formula; space group; system; functional; remark; result
YScO2Te; P2_1/m; conduction electrons; r2SCAN + spin-orbit coupling; -; "maximum power factor divided by relaxation time at 300 K 7.4 ×10¹⁰ W/(m K² s); maximum power factor divided by relaxation time at 600 K 21 ×10¹⁰ W/(m K² s); maximum power factor divided by relaxation time at 900 K 36 ×10¹⁰ W/(m K² s)"
C8H8CaO8; P-1; conduction electrons; HSE06 + spin-orbit coupling; -; "maximum power factor divided by relaxation time at 300 K 4.7 ×10¹⁰ W/(m K² s); maximum power factor divided by relaxation time at 600 K 10 ×10¹⁰ W/(m K² s); maximum power factor divided by relaxation time at 900 K 14 ×10¹⁰ W/(m K² s)"
Ca6SnO8; Fm-3m; conduction electrons; r2SCAN + spin-orbit coupling; -; "maximum power factor divided by relaxation time at 300 K 2.7 ×10¹⁰ W/(m K² s); maximum power factor divided by relaxation time at 600 K 7.4 ×10¹⁰ W/(m K² s); maximum power factor divided by relaxation time at 900 K 13 ×10¹⁰ W/(m K² s)"
InSbSe; Cm; conduction electrons; HSE06 + spin-orbit coupling; -; "maximum PF/τ at 300 K with a Seebeck coefficient of at least 100 μV/K in magnitude 2.1 ×10¹⁰ W/(m K² s); maximum PF/τ at 600 K with a Seebeck coefficient of at least 100 μV/K in magnitude 17 ×10¹⁰ W/(m K² s)"
BiAlO3; R3m; conduction electrons; HSE06 + spin-orbit coupling; -; "maximum power factor divided by relaxation time at 300 K 7.5 ×10¹⁰ W/(m K² s); maximum power factor divided by relaxation time at 600 K 20 ×10¹⁰ W/(m K² s); maximum power factor divided by relaxation time at 900 K 36 ×10¹⁰ W/(m K² s)"
CoGeS; P2_1/c; holes; HSE06 + spin-orbit coupling; -; "maximum power factor divided by relaxation time at 300 K 13 ×10¹⁰ W/(m K² s); maximum power factor divided by relaxation time at 600 K 39 ×10¹⁰ W/(m K² s); maximum power factor divided by relaxation time at 900 K 63 ×10¹⁰ W/(m K² s)"
Ba2InAsS5; Cmc2_1; holes; HSE06 + spin-orbit coupling; -; "maximum power factor divided by relaxation time at 300 K 12 ×10¹⁰ W/(m K² s); maximum power factor divided by relaxation time at 600 K 22 ×10¹⁰ W/(m K² s); maximum power factor divided by relaxation time at 900 K 27 ×10¹⁰ W/(m K² s)"
LaY3(BO3)4; R32; electrons; r2SCAN + spin-orbit coupling; The electrons are so heavy that they may hop rather than move in bands, which the calculation assumes; "maximum power factor divided by relaxation time at 300 K 0.96 ×10¹⁰ W/(m K² s); maximum power factor divided by relaxation time at 600 K 0.65 ×10¹⁰ W/(m K² s); maximum power factor divided by relaxation time at 900 K 0.53 ×10¹⁰ W/(m K² s)"
AuInS; P2_1/c; holes; HSE06 + spin-orbit coupling; -; maximum PF/τ at 300 K with a Seebeck coefficient of at least 100 μV/K in magnitude 20 ×10¹⁰ W/(m K² s)
Zr2FePtSb2; I-42d; electrons; r2SCAN + spin-orbit coupling; The undoped crystal's own electrons and holes change the coefficient by 10 μV/K or more up to 10¹⁸ per cm³ at 900 K, and the second set's often at heavier doping and lower temperature too. Those values hang on the gap, and on giving electrons and holes the same relaxation time. HSE06 gives these bands a gap of 1.54 eV; "maximum power factor divided by relaxation time at 300 K 16 ×10¹⁰ W/(m K² s); maximum power factor divided by relaxation time at 600 K 46 ×10¹⁰ W/(m K² s); maximum power factor divided by relaxation time at 900 K 69 ×10¹⁰ W/(m K² s)"
BiSiSe3; R-3; conduction electrons; r2SCAN + spin-orbit coupling; The undoped crystal's own electrons and holes change the coefficient by 10 μV/K or more up to 10¹⁸ per cm³ at 600 K and up to 10¹⁹ at 900 K, and the second set's often at heavier doping and lower temperature too. Those values hang on the gap, and on giving electrons and holes the same relaxation time. r2SCAN usually makes a gap too narrow. HSE06 gives these bands a gap of 0.72 eV; "maximum PF/τ at 300 K with a Seebeck coefficient of at least 100 μV/K in magnitude 2.3 ×10¹⁰ W/(m K² s); maximum PF/τ at 600 K with a Seebeck coefficient of at least 100 μV/K in magnitude 10 ×10¹⁰ W/(m K² s)"
InSe2; C2/m; electrons; r2SCAN + spin-orbit coupling; The undoped crystal's own electrons and holes change the coefficient by 10 μV/K or more up to 10¹⁸ per cm³ at 600 K and up to 10¹⁹ at 900 K, and the second set's often at heavier doping and lower temperature too. Those values hang on the gap, and on giving electrons and holes the same relaxation time. r2SCAN usually makes a gap too narrow. HSE06 gives these bands a gap of 0.87 eV; maximum PF/τ at 300 K with a Seebeck coefficient of at least 100 μV/K in magnitude 2.1 ×10¹⁰ W/(m K² s)